Computed values

AcKTe$_2$ [P6$_3$/mmc] was studied in r2SCAN+rVV10, where its in-plane (ab) electron effective mass equals 0.50 m_0 and its electron mass parallel to the c-axis equals 0.57 m_0. Rb$_2$Se$_5$ [P2$_1$2$_1$2$_1$] was studied in r2SCAN+rVV10, where its electron mass parallel to the c-axis equals 0.61 m_0, its effective electron mass in the a direction equals 1.5 m_0 and its b-axis electron effective mass equals 2.9 m_0. C$_{16}$H$_{20}$MnN$_2$O$_{18}$ [P$\bar{1}$] was studied in r2SCAN+U+rVV10, where its electron eff. mass (13° off the (100) normal) equals 9.6 m_0 and its electron effective mass m$_e$* (16° off the b-axis) equals 26 m_0. GdCd$_4$O$_{10}$B$_3$ [Cm] was studied in DFT (r2SCAN), where its b-axis electron effective mass equals 0.38 m_0, its electron eff. mass (14° off the (100) normal) equals 0.39 m_0 and its electron effective mass m$_e$* at 14° from c equals 0.45 m_0. Within r2SCAN+U, Mn$_3$Ba$_5$O$_{12}$Cl apatite is found to have an in-plane (ab) electron effective mass of 18 m_0 and an electron mass parallel to the c-axis of 5.8 m_0. Within r2SCAN+U, V$_3$LaSr$_2$O$_9$ [C2/m] is found to have a m$_e$* at 14° from [101] of 0.86 m_0, an electron effective mass m$_e$* at 20° from c of 2.3 m_0 and a b-axis electron effective mass of 2.4 m_0. AlCs$_5$H$_8$ [I$\bar{4}$] was studied in r2SCAN+rVV10, where its in-plane (ab) electron effective mass equals 2.1 m_0 and its electron mass parallel to the c-axis equals 1.2 m_0. Within r2SCAN+rVV10, FrTlCl2 [R-3m] is found to have an in-plane (ab) electron effective mass of 0.44 m_0 and an electron mass parallel to the c-axis of 0.50 m_0. SnLa$_2$CaO$_6$ [R$\bar{3}$] was studied in DFT (r2SCAN), where its in-plane (ab) electron effective mass equals 1.1 m_0 and its electron mass parallel to the c-axis equals 0.67 m_0. Within DFT (r2SCAN), RhAsS [Pca21] is found to have an electron mass parallel to the c-axis of 0.49 m_0, an effective electron mass in the a direction of 0.63 m_0 and a b-axis electron effective mass of 0.99 m_0. ordered Mg$_{0.25}$Cd$_{0.75}$O [Cmmm] was studied in DFT (r2SCAN), where its effective electron mass in the a direction equals 0.20 m_0, its b-axis electron effective mass equals 0.20 m_0 and its electron mass parallel to the c-axis equals 0.20 m_0. BaMgSbH [P3m1] was studied in r2SCAN+rVV10, where its in-plane (ab) electron effective mass equals 0.31 m_0 and its electron mass parallel to the c-axis equals 0.78 m_0. InTeBr [P2$_1$/c] was studied in r2SCAN+rVV10, where its m$_e$* at 3° from [101] equals 0.45 m_0, its b-axis electron effective mass equals 0.48 m_0 and its m$_e$* at 6° from [10$\bar{1}$] equals 2.1 m_0. Nb$_2$SrNaO$_6$F [I$\bar{4}$m2] was studied in DFT (r2SCAN), where its in-plane (ab) electron effective mass equals 0.38 m_0. P$_4$S$_3$ [Pnma] was studied in r2SCAN+rVV10, where its electron mass parallel to the c-axis equals 0.71 m_0, its effective electron mass in the a direction equals 2.0 m_0 and its b-axis electron effective mass equals 2.4 m_0. orthorhombic MgKCl$_3$ was studied in DFT (r2SCAN), where its effective electron mass in the a direction equals 0.43 m_0, its b-axis electron effective mass equals 0.44 m_0 and its electron mass parallel to the c-axis equals 0.47 m_0.